We ran DFT-r2SCAN on a configurationally random alloy of Fe$_{1-x}$Pt$_x$ (x = 0.254) (space group Fm-3m) (remark: The cell didn't keep the structure that is given, since it was strained by 25%, so its values are those of a distorted form) and found that its mean sizes of spin moments in atomic spheres (Fe) is 3.00 μB and its mean sizes of spin moments in atomic spheres (Pt) is 0.49 μB.